Formula  Symmetry  Case  Functional  Remark  Result
ordered Hf0.6Zr0.4O2  R-3m  -  DFT (r2SCAN)  -  formation enthalpy -3.81 eV/atom
In3AlN4  Cm  In 3d5/2 core level  hybrid DFT (HSE06)  -  EB measured from E_VBM 440.05 eV
Lu5Mg24  I-43m  -  DFT (r2SCAN)  -  formation enthalpy -0.03 eV/atom
YMg2Rh3  P-3m1  -  DFT (r2SCAN)  -  Drude plasma energy ħΩ_p 4.51 eV; root-mean-square Fermi velocity 5.18 ×10⁵ m/s; figure of merit ρ0λ 13.3 ×10⁻¹⁶ Ω m²; minimum unscreened plasma frequency 4.42 eV; ωp,max 4.56 eV; ρ × λ (best axis) 13.0 ×10⁻¹⁶ Ω m²
Hg3MnO2F6  P-3m1  -  r2SCAN + spin-orbit coupling  -  manganese orbital moment m_orb for S ∥ c -0.019 μ_B; orbital moment per Mn atom (M ∥ a) -0.020 μ_B
Ge(Se1−xSx)2 (x = 0.375)  Fdd2  random mixed crystal  hybrid DFT (HSE06)  -  computed band gap in the presence of spin-orbit coupling 2.73 eV
a-Si13Sb20Te35Se32 (at.%)  -  -  r2SCAN+rVV10  a learned potential made the glass  high-frequency relative permittivity (ε∞) 11.2; static dielectric constant κ 27.8
MnPdCu2  P4/mmm  -  DFT (r2SCAN)  -  computed energy band gap 0.00 eV